[HISS] CsLiMgO₂ [C2/m]: lowest optical phonon frequency at Γ (imaginary shown as negative) = 36.77 1/cm